At the rSCAN level, niobium subnitride (Nb2N) (I41/amd) (remark: doubtful: it includes the strain energy of another functional's geometry) shows a formation energy of -1.0 eV/atom. Measurements on Nb2N (phase not stated) find a formation enthalpy of -59.9 kcal/mol (298 K).
According to r2SCAN+rVV10, C22H22N4NiO4 (P-1) has a formation energy of -0.2 eV/atom.
At the r²SCAN level, the tungsten manganese boride W2MnB2 (Immm) shows a formation energy of -0.4 eV/atom.
According to GGA-PBEsol, In4AlN3Sb2 (Cm) has a formation energy of -0.1 eV/atom.
At the r²SCAN level, the barium silver antimonide BaAg6Sb2 (P4/mmm) shows a formation energy of -0.3 eV/atom.
According to r²SCAN, intermetallic CeNiIn4 (Cmcm) has a formation energy of -0.5 eV/atom.
At the r2SCAN+rVV10 level, Ta3Se2 (Aem2) shows a formation energy of -0.6 eV/atom.
According to vdW-DF-cx, intermetallic MgTaAu2 (I4/mmm) has a formation energy of -0.2 eV/atom.
At the r2SCAN+rVV10, corrected for spin-orbit coupling level, L21 Ni2HfGa shows a formation energy of -0.6 eV/atom.
According to r²SCAN, SrCoGa3 (P63/mmc) has a formation energy of -0.3 eV/atom.
According to HSE, InGa3N3Sb (Pm) has a formation energy of 0.1 eV/atom.
According to r²SCAN, intermetallic SrPd2Sn2 (C2/m) has a formation energy of -0.7 eV/atom.
At the r2SCAN+rVV10 level, the copper gallium bromide CuGaBr4 (P-42c) shows a formation energy of -0.8 eV/atom.
According to rVV10, the molybdenum hafnium sulfide MoHf2S6 (R-3) has a formation energy of -1.3 eV/atom.
According to SCAN+rVV10, intermetallic TiTaWGa (F-43m) has a formation energy of -0.2 eV/atom.
According to r²SCAN, the thorium iridium selenide Th3IrSe2 (C2/m) has a formation energy of -1.6 eV/atom.
According to r2SCAN+rVV10, TiSb2O7 (P21/c) (spin-restricted) has a formation energy of -2.1 eV/atom.
At the GGA-PBEsol level, lanthanum copper oxyselenide (LaCuOSe) (P4/nmm) shows a formation energy of -2.0 eV/atom.
At the r²SCAN level, intermetallic SrAl2 (P4/nmm) shows a formation energy of -0.3 eV/atom.
At the GGA-PBEsol level, the scandium platinum aluminum germanide Sc2PtAl4Ge2 (I4/mmm) shows a formation energy of -0.7 eV/atom.
At the GGA-PBEsol level, intermetallic CoV (Pm-3m) shows a formation energy of -0.1 eV/atom.
At the GGA-PBE level, Zr2SnC MAX phase (P63/mmc) shows a formation energy of -0.8 eV/atom.
According to GGA-PBEsol, the rubidium lithium scandium antimonide RbLi2ScSb2 (P-3m1) has a formation energy of -0.7 eV/atom.
According to r2SCAN+rVV10, C8H6Cl2O4 (Pnma) has a formation energy of -0.3 eV/atom.
At the r²SCAN level, the sodium scandium rhodium oxide Na3Sc2RhO6 (C2/m) shows a formation energy of -2.5 eV/atom.
At the r²SCAN level, Y2Cr2C3 (C2/m) shows a formation energy of -0.3 eV/atom.
At the r2SCAN+rVV10 level, BaTeSe2 (P2/m) shows a formation energy of -1.1 eV/atom.
At the r²SCAN level, intermetallic MgNb2Ir2 (P4/mbm) shows a formation energy of -0.5 eV/atom.
At the GGA-PBEsol level, the potassium bismuth telluride KBiTe2 (R3m) shows a formation energy of -0.6 eV/atom.
According to HSE, ordered Sn0.4Ge0.6Te (Cm) (remark: doubtful: it includes the strain energy of another functional's geometry) has a formation energy of -0.1 eV/atom.
According to HSE, Ba2PdS (Imma) has a formation energy of -1.4 eV/atom.
According to r2SCAN0, the lanthanum molybdenum oxide LaMoO4 (C2/c) has a formation energy of -2.9 eV/atom.